| Formula | Space group | Method | States at the Fermi level [per eV per atom] |
|---|---|---|---|
| Au₂Rh₂Zn₃ | R3̄m | r²SCAN | 0.23 |
| GaNi₅Ti₆ | P1̄ | r²SCAN | 0.74 |
| HfNi₂P₂Y | P6₃/mmc | r²SCAN | 0.40 |
| Ni₅Sb | Cmme | r²SCAN | 1.11 |
| Au₂Ba₆N | P2₁/c | r²SCAN | 0.73 |
| Al₁₃Cr₄Ge₄ | F4̄3m | r²SCAN | 0.19 |
| FeP₂RhSr | I4̄m2 | r²SCAN | 0.82 |
| Al₆Hf₂Si | C2/m | r²SCAN | 0.41 |